Simulation summary

Formula	Space group	Method	Result
barium platinum sulfide BaPtS6	P-1	r2SCAN meta-GGA	cell volume V 240.9 Å³; number of formula units Z 1
ordered In0.5Ga0.5Se	P3m1	rev-vdW-DF2	cell volume V 218.4 Å³; number of atoms in the cell 8
thallium gold cadmium sulfide TlAuCdS2	P2/c	GGA-PBEsol	cell volume V (10 atoms) 247.2 Å³
TiMoB4	Immm	r2SCAN meta-GGA	cell volume V 102.8 Å³; number of atoms in the cell 12
intermetallic Mg2Co	Fddd	r2SCAN meta-GGA	cell volume V 819.8 Å³; number of atoms in the cell 48; volume per atom 17.08 Å³
Zr3MoC2N2	P-6m2	r2SCAN meta-GGA	cell volume V 93.84 Å³; number of atoms in the cell 8
aluminum tungsten ruthenium carbide AlWRuC	P-6m2	PET-MAD-S 1.6 (machine-learned potential)	cell volume V (8 atoms) 97.64 Å³
Li3PO2S2	Pca2_1	r2SCAN meta-GGA	cell volume V 446.1 Å³; number of atoms in the cell 32; volume per atom 13.94 Å³
TaNb2N5	C2/m	r2SCANh	cell volume V 412.5 Å³; number of atoms in the cell 32
palladium manganese boride PdMn3B2	Fmm2	r2SCAN+rVV10	cell volume V (Z = 4) 255.7 Å³
NaAgTe	Pnma	r2SCAN+rVV10	cell volume V (12 atoms) 296.0 Å³
ZrTaZn	Imma	r2SCAN+SOC	cell volume V 223.6 Å³; number of formula units Z 4
intermetallic Zr2CoAu2	I4/mmm	DFT-LDA	cell volume V 169.5 Å³; number of formula units Z 2
cesium iodide Cs3I2	R-3m	vdW-DF3-opt2	cell volume V (hexagonal axes, 15 atoms) 1002 Å³; volume per atom 66.81 Å³
intermetallic Hf6Nb2WIn3	Cmmm	PET-OMat-S (machine-learned potential)	cell volume V 499.6 Å³; number of formula units Z 2
GeSiO4	I-4	MACE-MPA-0+D3(BJ) (machine-learned potential)	cell volume V (12 atoms) 185.0 Å³
intermetallic Y3NiZn	Fmmm	r2SCAN meta-GGA	cell volume V (40 atoms) 928.4 Å³
lutetium iron phosphide Lu2FeP2	Pn-3m	GGA-PBE	cell volume V 193.7 Å³; number of atoms in the cell 10
calcium lead tin selenide CaPbSn2Se6	P4/mmm	PET-OMat-S (machine-learned potential)	cell volume V 297.2 Å³; number of formula units Z 1; volume per atom 29.73 Å³
InBNAs	Pmm2	GGA-PBEsol	cell volume V 62.94 Å³; number of atoms in the cell 4
TiAsPS6	R3	PET-OMAD-S+D3(BJ) (machine-learned potential)	cell volume V (hexagonal axes, 27 atoms) 545.5 Å³
intermetallic Y4Ir3	I4/mmm	r2SCAN meta-GGA	cell volume V 315.6 Å³; number of atoms in the cell 14
Ag3Al	R3	r2SCAN meta-GGA	cell volume V (hexagonal axes) 1006 Å³; number of atoms in the cell 60
PbHfO3	P21/m	r2SCAN meta-GGA	cell volume V 150.2 Å³; number of atoms in the cell 10